Crystal  Symmetry  Method  Result
LiInCl2  Ima2  r2SCAN+rVV10  unit cell volume (16 atoms) 400.6 Å³; volume per atom 25.04 Å³
CsSmCdSe3  Cmcm  r²SCAN  unit cell volume 790.6 Å³; number of atoms in the cell 24
Ba2CuAg3O4  C2/m  GGA-PBEsol  unit cell volume 349.8 Å³; number of atoms in the cell 20; volume per atom 17.49 Å³
NbPt2S2Se4  P3m1  rVV10  unit cell volume (Z = 1) 194.7 Å³; volume per atom 21.63 Å³